DFT results

the lanthanum telluride LaTe2 [Pma2] was studied in MACE-MPA-0 (machine-learned potential) (remark: doubtful), where its conventional cell volume equals 384.9 Å³, its number of atoms in the cell equals 12 and its volume per atom equals 32.07 Å³.
the magnesium cadmium zinc telluride MgCdZn3Te5 [Imm2] was studied in GGA-PBEsol, where its conventional cell volume equals 602.9 Å³ and its number of formula units Z equals 2.